DFT results

According to HSE06 + spin-orbit coupling, free carriers (electrons) in tetragonal ZrHf3O8 (space group I-42m, tetragonal) has an absolute Seebeck coefficient S(T = 300 K) at doping level N = 1e+18 cm⁻³ of -540 μV/K, an absolute Seebeck coefficient S(T = 300 K) at doping level N = 1e+19 cm⁻³ of -347 μV/K, an absolute Seebeck coefficient S(T = 300 K) at doping level N = 1e+20 cm⁻³ of -192 μV/K and an absolute Seebeck coefficient S(T = 300 K) at doping level N = 1e+21 cm⁻³ of -92 μV/K.
According to r2SCAN + spin-orbit coupling, valence-band holes in rhombohedral Ag6SbAsS6 (space group R3, rhombohedral) has an absolute Seebeck coefficient S(T = 300 K) at doping level N = 1e+18 cm⁻³ of 428 μV/K, an absolute Seebeck coefficient S(T = 300 K) at doping level N = 1e+19 cm⁻³ of 235 μV/K, an absolute Seebeck coefficient S(T = 300 K) at doping level N = 1e+20 cm⁻³ of 81 μV/K and an absolute Seebeck coefficient S(T = 300 K) at doping level N = 1e+21 cm⁻³ of 20 μV/K.
At the HSE06 + spin-orbit coupling level, valence-band holes in orthorhombic InBa (space group Cmcm, orthorhombic) shows an absolute Seebeck coefficient S(T = 300 K) at doping level N = 1e+18 cm⁻³ of 3 μV/K, an absolute Seebeck coefficient S(T = 300 K) at doping level N = 1e+19 cm⁻³ of 3 μV/K, an absolute Seebeck coefficient S(T = 300 K) at doping level N = 1e+20 cm⁻³ of 4 μV/K and an absolute Seebeck coefficient S(T = 300 K) at doping level N = 1e+21 cm⁻³ of 0 μV/K.
At the r2SCAN + spin-orbit coupling level, valence-band holes in RuNbSb half-Heusler (remark: The undoped crystal's own electrons and holes change the coefficient by 10 μV/K or more up to 10¹⁸ per cm³ at 600 K and up to 10¹⁹ at 900 K, and the second set's often at heavier doping and lower temperature too. Those values, of which some even have their sign reversed, hang on the gap, and on giving electrons and holes the same relaxation time. HSE06 gives these bands a gap of 1.00 eV) shows an absolute Seebeck coefficient S(T = 300 K) at doping level N = 1e+18 cm⁻³ of 612 μV/K, an absolute Seebeck coefficient S(T = 300 K) at doping level N = 1e+19 cm⁻³ of 415 μV/K, an absolute Seebeck coefficient S(T = 300 K) at doping level N = 1e+20 cm⁻³ of 229 μV/K and an absolute Seebeck coefficient S(T = 300 K) at doping level N = 1e+21 cm⁻³ of 82 μV/K.